formula, space group, theory, remark, total spin moment [μB/formula unit]
Li₂Mn₃(BO₃)₃, P1̄, r²SCAN+U, -, 0.00
Mg₁₄HgZnO₁₆, P4/mmm, HSE, -, 0.00
ZrSe₅, Cmcm, optB86b-vdW, -, 0.00
Sn₂HfRuO₆, I4/m, GGA-PBEsol, another spin order may be lower, 1.96
MnZn, Pm3̄m, GGA-PBE, not the ground state, 2.82
Rb₂LiYBr₆, I4/m, r²SCAN, -, 0.00
LaYCo₂O₆, P3̄m1, HSE, not the ground state, 4.00
Ba₂NiP₂, I4/mmm, mTASK, another spin order may be lower, 2.0
TaTi₃O₈, R3̄, HSE, another spin order may be lower, 1.00
FeRhSn, F4̄3m, GGA-PBE, -, 3.0
CrAl₈, I4/mmm, LDA, -, 1.91
MgBi₂CrO₆, R3, r²SCAN, another spin order may be lower, 2.0
CaMn₂As₂, P3̄m1, r²SCAN+SOC, not the ground state, 9.82
PtCrTiO6, P42nm, r²SCAN, -, 2.00
RuCuIr₂, Fm3̄m, r²SCAN+SOC, another spin order may be lower, 2.99
MgI2O8, C2/c, r²SCAN, -, 0.00